Simulation summary

- AlGa3N4 in Cm, #8, Ga-site vacancy (V_Ga), at (0.25, 0, 0.58), Wyckoff 2a: DFT-HSE06 (0/1−) defect level above the top of the valence band 1.58 eV, (0/1−) defect level below the bottom of the conduction band 2.15 eV, (1−/2−) defect level above the top of the valence band 2.05 eV, (1−/2−) defect level below the bottom of the conduction band 1.68 eV, (2−/3−) defect level above the top of the valence band 2.58 eV, (2−/3−) defect level below the bottom of the conduction band 1.15 eV
- Ca2O7Os2 in Fd-3m, #227: DFT-r2SCAN distance between the nearest osmium and oxygen atoms 1.94 Å, distance between the nearest calcium and oxygen atoms 2.22 Å
- Al5Pd3Sr2 in Ibam, #72: DFT-r2SCAN interband imaginary permittivity ε″ at 0.5 eV 97, interband imaginary permittivity ε″ at 0.75 eV 59, interband imaginary permittivity ε″ at 1 eV 42, interband imaginary permittivity ε″ at 1.25 eV 33, interband imaginary permittivity ε″ at 1.5 eV 22, interband imaginary permittivity ε″ at 2 eV 9.8
- CaNi4O6 in Cmcm: r2SCAN+U net magnetization 0.65 T, spin polarization P at the Fermi energy 100 %